Task: estimate the DFT-r2SCAN result for ordered ZnIn1.5Ga4.5 (Immm).
Answer: resistivity times mean free path along worst axis 13.3 ×10⁻¹⁶ Ω m²

Task: estimate the r2SCAN+rVV10 with dielectric-dependent hybrid r2SCAN band edges result for Si3Ge(112) [P-4m2] [diamond structure (110)] covered by ZnS(110) [F-43m], coincidence cell 4 (remark: this method missed its lab check).
Answer: valence offset (film less substrate) -2.26 eV and conduction offset (film less substrate) 0.90 eV

Q: What does DFT-r2SCAN give for neutral Va_Pd (next to 8 Pd and 4 Pt) in Pt-Pd compound Pt2Pd3 (I4/mmm) (25 atoms/cell)?
A: The density of states within about 0.4 eV of the Fermi level is 1.537 states/eV per atom.

Q: What does r2SCAN + spin-orbit coupling give for electrons in Ga3PTe3 (Cm) (remark: The undoped crystal's own electrons and holes change the coefficient by 10 μV/K or more up to 10¹⁸ per cm³ at 300 K, up to 10¹⁹ at 600 K and up to 10²⁰ at 900 K, and the second set's often at heavier doping and lower temperature too. Those values hang on the gap, and on giving electrons and holes the same relaxation time. r2SCAN usually makes a gap too narrow. HSE06 gives these bands a gap of 0.38 eV)?
A: The Seebeck coefficient at 600 K (doping 1e+18 per cm³) is -89 μV/K, the Seebeck coefficient at 600 K (doping 1e+19 per cm³) is -135 μV/K, the Seebeck coefficient at 600 K (doping 1e+20 per cm³) is -144 μV/K and the Seebeck coefficient at 600 K (doping 1e+21 per cm³) is -52 μV/K.

Task: estimate the r2SCAN+rVV10 result for Li2N2H12B2 (P212121).
Answer: energy above hull 121 meV/atom, cohesive energy 3.28 eV/atom and density 0.88 g/cm³

Task: estimate the PET-OMat-S (machine-learned potential) result for the V-Mn-Al compound VMnAl2 (F-43m) (-2% [110] uniaxial strain).
Answer: lowest optical phonon at the zone centre (negative if imaginary) 189.0 cm⁻¹

Task: estimate the DFT-r2SCAN result for BaBe2B2O6 (Fddd).
Answer: shear modulus 39.8 GPa, Young's modulus 105 GPa, Poisson ratio 0.32, density 3.78 g/cm³, hydrostatic bulk modulus 82.4 GPa and universal anisotropy index 2.6

Q: What does DFT-r2SCAN give for neutral Va_Si in MgCu2SiSe4 (Pmn21) (silicon chemical potential at its upper limit)?
A: The unrelaxed formation energy is 3.77 eV.

Task: estimate the DFT-r2SCAN result for the Y-Ru-Rh compound YRuRh (Imma).
Answer: width of hyperbolic range 0.00 eV and mean interband ε2 from 800 to 2500 nm 49

Q: What does DFT-HSE06 give for K2AcNpS4 (potassium actinium neptunium sulfide) (P2/m)?
A: The calculated least direct gap is 1.89 eV.

Q: What does DFT-r2SCAN give for WMo6Cr (P4/mmm)?
A: The states at the Fermi level is 0.51 per eV per atom.

Task: estimate the r2SCAN+rVV10 result for a CaSnO3(0001) [R-3]/Al2O3(0001) [R-3c] junction.
Answer: work of separation 2.01 J/m², shortest distance across 1.83 Å and interface dipole -2.13 eV

Q: What does DFT-r2SCAN give for LaIrP (lanthanum iridium phosphide) (I41md)?
A: The resistivity at 300 K (a) is 100 μΩ cm and the resistivity at 300 K (c) is 100 μΩ cm.

Q: What does r2SCAN+U give for AcNpHfO6 (actinium neptunium hafnium oxide) (P-31c)?
A: The other spins edge below the valence band top is 1.33 eV and the other spins edge above the conduction band bottom is 0.59 eV.

Task: estimate the PET-OMat-S (machine-learned potential) result for ordered LaMg0.5Cd0.5 (P4/mmm).
Answer: elastic constant C44 31.09 GPa and Poisson's ratio (Hill average) 0.328

Task: estimate the DFT-HSE06 result for barium zincate (BaZnO2) (Cmcm) (using the SrZnO2 cell parameters).
Answer: calculated band gap 4.49 eV